DFT results

* AgCd2Nb (No. 123): LDA volume of the conventional unit cell (Z = 1) 70.37 Å³, volume per atom 17.59 Å³
* Co4NiTe4 (No. 2): r2SCAN volume of the conventional unit cell 340.9 Å³, number of atoms in the cell 18, volume per atom 18.94 Å³
* Ca2HfSnO6 (Amm2): PBE volume of the conventional unit cell (20 atoms) 278.0 Å³
* AlMn2O8Ti3 (No. 166): r2SCAN volume of the conventional unit cell (hexagonal axes) 454.9 Å³, number of formula units Z 3
* In3O4 (No. 227): PET-OMat-S (machine-learned potential) volume of the conventional unit cell (Z = 8) 825.7 Å³
* As5SbSe4Te5 (No. 8): LDA volume of the conventional unit cell 767.7 Å³, number of atoms in the cell 30, volume per atom 25.59 Å³
* CoNbO6Rh (No. 102): r2SCAN+U volume of the conventional unit cell 185.4 Å³, number of atoms in the cell 18, volume per atom 10.30 Å³
* Ca2O5Sr3 (No. 12): SevenNet-0+D3(BJ) (machine-learned potential) volume of the conventional unit cell 315.7 Å³, number of formula units Z 2